- C10H6CaN4O4 in I41/amd: r2SCAN+rVV10 hole mass (in the ab plane) 5.3 m_e
- C18H15Br2NO2 in Pc: r2SCAN+rVV10 hole mass (along b) 14 m_e, hole mass (along a) 21 m_e
- LiYCr2O8 in I-4m2: DFT (r2SCAN) hole mass (in the ab plane) 3.9 m_e, hole mass (along c) 9.1 m_e
- SrGeRuO6 in P-31c: DFT (r2SCAN) hole mass (in the ab plane) 5.3 m_e, hole mass (along c) 35 m_e
- RuW2Te4 in P1: r2SCAN+rVV10 hole mass (at 19° from [11−1]) 0.53 m_e, hole mass (at 16° from [1−10]) 1.2 m_e, hole mass (at 16° from [111]) 2.0 m_e
- Mn3GeS7 in P1: r2SCAN+rVV10 hole mass (at 16° from [1−10]) 0.83 m_e, hole mass (at 9° from [110]) 3.3 m_e, hole mass (at 5° from the normal to the ab plane) 17 m_e
- K2Cu2MgCl6 in C2/m: r2SCAN+rVV10 hole mass (along b) 1.4 m_e, hole mass (at 2° from a) 5.5 m_e
- K3TlPu2S6 in C2/m: r2SCAN+rVV10 hole mass (at 12° from a) 1.5 m_e, hole mass (along b) 2.4 m_e, hole mass (at 12° from the normal to the ab plane) 13 m_e
- CrVO4-type indium phosphate in Cmcm: DFT (r2SCAN) hole mass (along a) 2.1 m_e, hole mass (along b) 4.9 m_e, hole mass (along c) 17 m_e
- K3Lu(PO4)2 in P21/m: DFT (r2SCAN) hole mass (along a) 7.8 m_e, hole mass (along b) 9.9 m_e, hole mass (normal to the ab plane) 15 m_e
- zinc indium sulfide (ZnIn2S4) in R3m: r2SCAN+rVV10 hole mass (in the ab plane) 0.54 m_e
- LiScSe2 in R-3m: DFT (r2SCAN) hole mass (in the ab plane) 0.42 m_e, hole mass (along c) 2.4 m_e
- ordered NaNbSe0.5S1.5 in P3m1: DFT (r2SCAN) hole mass (in the ab plane) 0.78 m_e, hole mass (along c) 0.55 m_e
- lanthanum sulfide (La2S3) in C2/m: r2SCAN+rVV10 hole mass (at 4° from c) 1.1 m_e, hole mass (at 4° from the normal to the bc plane) 4.6 m_e, hole mass (along b) 5.8 m_e
- Cs2Te3 in Cmc21: r2SCAN+rVV10 hole mass (along c) 0.85 m_e, hole mass (along a) 1.6 m_e, hole mass (along b) 10 m_e
- Mg4GeSe6 in Cc: r2SCAN+rVV10 hole mass (at 4° from a) 0.45 m_e, hole mass (along b) 1.1 m_e, hole mass (at 4° from the normal to the ab plane) 5.3 m_e
- TlAuUS3 in Cmcm: r2SCAN+rVV10 hole mass (along c) 5.7 m_e, hole mass (along b) 6.0 m_e, hole mass (along a) 6.3 m_e
- C8H8BrNO2 in P21: r2SCAN+rVV10 hole mass (at 16° from a) 10 m_e, hole mass (at 16° from the normal to the ab plane) 20 m_e, hole mass (along b) 21 m_e
- dimethylammonium trichlorocuprate (C2H8Cl3CuN) in C2/c: r2SCAN+rVV10 hole mass (at 3° from c) 13 m_e
- Ba3U4O12 in C2/m: r2SCAN+U hole mass (at 3° from the normal to the ab plane) 14 m_e, hole mass (at 3° from a) 38 m_e
- C4H10CuN12 in P21/c: r2SCAN+rVV10 hole mass (at 20° from the normal to the bc plane) 3.4 m_e, hole mass (along b) 9.8 m_e, hole mass (at 20° from c) 19 m_e
- LiLuTeS in P3m1: r2SCAN+rVV10 hole mass (in the ab plane) 0.35 m_e, hole mass (along c) 4.0 m_e
- manganese molybdate (MnMoO4) in Cmcm: r2SCAN+U hole mass (along b) 2.7 m_e, hole mass (along a) 3.1 m_e, hole mass (along c) 3.4 m_e
- C16H19ClFN in P-1: r2SCAN+rVV10 hole mass (along a) 1.6 m_e, hole mass (at 10° from [01−1]) 40 m_e, hole mass (at 22° from [011]) 50 m_e